crystal; symmetry; theory; result
PdCu2Ag; #123; r²SCAN; "field gradient Vzz (Pd) 0.77 ×10²¹ V/m²; field gradient's asymmetry (Pd) 0.00; quadrupole coupling size (Pd) 12.4 MHz; highest NQR line (Pd) 3.71 MHz; field gradient Vzz (Cu) 2.07 ×10²¹ V/m²; field gradient's asymmetry (Cu) 0.22"
C12H5CrF10O2P; #2; r2SCAN+rVV10; "field gradient Vzz (Cr) 4.42 ×10²¹ V/m²; field gradient's asymmetry (Cr) 0.37; quadrupole coupling size (Cr) 16.0 MHz; highest NQR line (Cr) 8.20 MHz; field gradient Vzz (P) -10.2 ×10²¹ V/m²; field gradient's asymmetry (P) 0.22"
Hg2SeS; #156; r2SCAN+rVV10; "field gradient Vzz (Se) 3.32 ×10²¹ V/m²; field gradient's asymmetry (Se) 0.00; field gradient Vzz (S) -0.90 ×10²¹ V/m²; field gradient's asymmetry (S) 0.00; quadrupole coupling size (S) 1.51 MHz; highest NQR line (S) 0.753 MHz"
Ni5GaAl2; #139; r²SCAN; "field gradient Vzz (Ga) 1.22 ×10²¹ V/m²; field gradient's asymmetry (Ga) 0.00; quadrupole coupling size (Ga) 5.04 MHz; highest NQR line (Ga) 2.52 MHz; field gradient Vzz (Al) 0.06 ×10²¹ V/m²; field gradient's asymmetry (Al) 0.00"
Y2PoS2; #164; r2SCAN+rVV10; "field gradient Vzz (Y) 2.15 ×10²¹ V/m²; field gradient's asymmetry (Y) 0.00; field gradient Vzz (Po) 0.62 ×10²¹ V/m²; field gradient's asymmetry (Po) 0.00; field gradient Vzz (S) -1.19 ×10²¹ V/m²; field gradient's asymmetry (S) 0.00"
KNaGdTaO5; P4/nmm; r²SCAN; "field gradient Vzz (Ta) 23.7 ×10²¹ V/m²; field gradient's asymmetry (Ta) 0.00; quadrupole coupling size (Ta) 1815 MHz; highest NQR line (Ta) 389 MHz"
NiV3O8; #1; r2SCAN+U; "field gradient Vzz (Ni) -4.69 ×10²¹ V/m²; field gradient's asymmetry (Ni) 0.44; quadrupole coupling size (Ni) 18.4 MHz; highest NQR line (Ni) 9.48 MHz"
CaHfRu6B4; #47; r²SCAN; "field gradient Vzz (Ca) 4.52 ×10²¹ V/m²; field gradient's asymmetry (Ca) 0.30; quadrupole coupling size (Ca) 4.46 MHz; highest NQR line (Ca) 0.947 MHz; field gradient Vzz (Hf) -12.4 ×10²¹ V/m²; field gradient's asymmetry (Hf) 0.52"
C16H12N6S4Zn; P-1; r2SCAN+rVV10; "field gradient Vzz (Zn) 1.11 ×10²¹ V/m²; field gradient's asymmetry (Zn) 0.16; quadrupole coupling size (Zn) 3.29 MHz; highest NQR line (Zn) 0.982 MHz"
Ti3BO; #63; r²SCAN; "field gradient Vzz (B) -0.12 ×10²¹ V/m²; field gradient's asymmetry (B) 0.65; quadrupole coupling size (B) 0.121 MHz; highest NQR line (B) 0.064 MHz; field gradient Vzz (O) 1.71 ×10²¹ V/m²; field gradient's asymmetry (O) 0.95"
Pd2PtGa; #127; r²SCAN; "field gradient Vzz (Pd) 4.00 ×10²¹ V/m²; field gradient's asymmetry (Pd) 0.83; quadrupole coupling size (Pd) 63.8 MHz; highest NQR line (Pd) 17.3 MHz; field gradient Vzz (Ga) 5.97 ×10²¹ V/m²; field gradient's asymmetry (Ga) 0.14"
NiPtAu2; #99; r²SCAN; "field gradient Vzz (Ni) 4.18 ×10²¹ V/m²; field gradient's asymmetry (Ni) 0.00; quadrupole coupling size (Ni) 16.4 MHz; highest NQR line (Ni) 8.18 MHz"
Nb2Ir2GaSb; #122; r²SCAN; "field gradient Vzz (Nb) -2.63 ×10²¹ V/m²; field gradient's asymmetry (Nb) 0.93; quadrupole coupling size (Nb) 20.4 MHz; highest NQR line (Nb) 3.15 MHz; field gradient Vzz (Ga) -0.73 ×10²¹ V/m²; field gradient's asymmetry (Ga) 0.00"
ScZrGe; #139; r²SCAN; "field gradient Vzz (Sc) -3.66 ×10²¹ V/m²; field gradient's asymmetry (Sc) 0.37; quadrupole coupling size (Sc) 19.5 MHz; highest NQR line (Sc) 4.12 MHz; field gradient Vzz (Zr) -6.58 ×10²¹ V/m²; field gradient's asymmetry (Zr) 0.00"
K2BaPb3O8; #160; r²SCAN; "field gradient Vzz (Ba) -11.0 ×10²¹ V/m²; field gradient's asymmetry (Ba) 0.00; quadrupole coupling size (Ba) 62.9 MHz; highest NQR line (Ba) 31.5 MHz; field gradient Vzz (Pb) 32.0 ×10²¹ V/m²; field gradient's asymmetry (Pb) 0.22"
VRh3Pt2; Cmmm; r²SCAN; "field gradient Vzz (V) 0.54 ×10²¹ V/m²; quadrupole coupling size (V) 0.685 MHz; highest NQR line (V) 0.147 MHz"
WMnCo2; #123; r²SCAN; "field gradient Vzz (W) -10.0 ×10²¹ V/m²; field gradient's asymmetry (W) 0.00; field gradient Vzz (Mn) 0.46 ×10²¹ V/m²; field gradient's asymmetry (Mn) 0.00; quadrupole coupling size (Mn) 3.64 MHz; highest NQR line (Mn) 1.09 MHz"
BaAl2O(BO3)2; #155; r²SCAN; "field gradient Vzz (Ba) -3.80 ×10²¹ V/m²; field gradient's asymmetry (Ba) 0.00; quadrupole coupling size (Ba) 21.7 MHz; highest NQR line (Ba) 10.8 MHz; field gradient Vzz (Al) -2.86 ×10²¹ V/m²; field gradient's asymmetry (Al) 0.00"
BaTa6O16; #38; r²SCAN; "field gradient Vzz (Ba) 13.9 ×10²¹ V/m²; field gradient's asymmetry (Ba) 0.90; quadrupole coupling size (Ba) 79.1 MHz; highest NQR line (Ba) 44.6 MHz"
SrCu2In; R-3m; r²SCAN; "field gradient Vzz (Sr) -5.82 ×10²¹ V/m²; field gradient's asymmetry (Sr) 0.00; quadrupole coupling size (Sr) 42.9 MHz; highest NQR line (Sr) 7.15 MHz; field gradient Vzz (Cu) 5.84 ×10²¹ V/m²; field gradient's asymmetry (Cu) 0.00"
C6H8Cl3NO; #14; r2SCAN+rVV10; "field gradient Vzz (O) -14.2 ×10²¹ V/m²; field gradient's asymmetry (O) 0.74; quadrupole coupling size (O) 8.77 MHz; highest NQR line (O) 2.42 MHz; field gradient Vzz (N) 3.34 ×10²¹ V/m²; field gradient's asymmetry (N) 0.54"
La2Pd4CuP3; #115; r²SCAN; "field gradient Vzz (La) 0.22 ×10²¹ V/m²; field gradient's asymmetry (La) 0.23; quadrupole coupling size (La) 1.11 MHz; highest NQR line (La) 0.236 MHz; field gradient Vzz (Cu) 3.61 ×10²¹ V/m²; field gradient's asymmetry (Cu) 0.00"
YVB4; #191; r²SCAN; "field gradient Vzz (B) 0.27 ×10²¹ V/m²; field gradient's asymmetry (B) 0.00; quadrupole coupling size (B) 0.267 MHz; highest NQR line (B) 0.133 MHz"
Zr4CNS2; #164; r²SCAN; "field gradient Vzz (S) 2.92 ×10²¹ V/m²; field gradient's asymmetry (S) 0.00; quadrupole coupling size (S) 4.90 MHz; highest NQR line (S) 2.45 MHz"
Ti3TaIr2; P4/mmm; r²SCAN; "field gradient Vzz (Ta) 27.8 ×10²¹ V/m²; field gradient's asymmetry (Ta) 0.00; quadrupole coupling size (Ta) 2135 MHz; highest NQR line (Ta) 457 MHz"
Ti6CS2; C2/m; r²SCAN; "field gradient Vzz (C) -0.34 ×10²¹ V/m²; field gradient's asymmetry (C) 0.49; field gradient Vzz (S) -2.83 ×10²¹ V/m²; field gradient's asymmetry (S) 0.26; quadrupole coupling size (S) 4.74 MHz; highest NQR line (S) 2.40 MHz"
Na2PoCl6; #58; r2SCAN+rVV10; "field gradient Vzz (Na) -0.20 ×10²¹ V/m²; field gradient's asymmetry (Na) 0.38; quadrupole coupling size (Na) 0.505 MHz; highest NQR line (Na) 0.259 MHz; field gradient Vzz (Po) -5.08 ×10²¹ V/m²; field gradient's asymmetry (Po) 0.38"
LaCoSn2; Pnma; r²SCAN; "field gradient Vzz (La) 3.06 ×10²¹ V/m²; field gradient's asymmetry (La) 0.81; quadrupole coupling size (La) 15.3 MHz; highest NQR line (La) 3.04 MHz; field gradient Vzz (Co) 2.64 ×10²¹ V/m²; field gradient's asymmetry (Co) 0.36"
AgFe2S3; P21/c; r²SCAN; "field gradient Vzz (Ag) -3.54 ×10²¹ V/m²; field gradient's asymmetry (Ag) 0.77"
Ca3Rh2In3; #189; r²SCAN; "field gradient Vzz (In) 9.92 ×10²¹ V/m²; field gradient's asymmetry (In) 1; quadrupole coupling size (In) 185 MHz; highest NQR line (In) 28.2 MHz"
Cs2BaSnO4; #82; r2SCAN+rVV10; "field gradient Vzz (O) 8.23 ×10²¹ V/m²; field gradient's asymmetry (O) 0.42; quadrupole coupling size (O) 5.09 MHz; highest NQR line (O) 1.48 MHz"
C8H10N4NiO6S2; #2; r2SCAN+rVV10; "field gradient Vzz (Ni) -5.11 ×10²¹ V/m²; field gradient's asymmetry (Ni) 0.47; quadrupole coupling size (Ni) 20.0 MHz; highest NQR line (Ni) 10.4 MHz; field gradient Vzz (S) 20.6 ×10²¹ V/m²; field gradient's asymmetry (S) 0.39"